Compound & Symmetry & Functional & Result \\
\hline
Bi3In3Se8 & R-3m & r2SCAN+rVV10 & states at Fermi level with spin-orbit coupling 0.29 per eV per atom \\
trigonal Sr$_6$Pt$_2$Au & P$\bar{3}$1m, No. 162 & r2SCAN meta-GGA & elastic constant (C11) 44.2 GPa; elastic constant (C12) 20.6 GPa; elastic constant (C13) 19.7 GPa; elastic constant (C33) 42.5 GPa; elastic constant (C44) 13.4 GPa; elastic constant (C15) 0.2 GPa \\